Calculated properties

Q: What does r2SCAN+SOC give for Y3RuPb3Ge2 in P-62m?
A: The average volume per atom is 23.7 Å³/atom.

Task: estimate the r2SCAN result for orthorhombic YScSe₃ in Cmcm.
Answer: average volume per atom 23.7 Å³/atom